Within r²SCAN, NaCaSb (#129) is found to have a cell volume of 175.7 Å³ and a number of formula units Z of 2.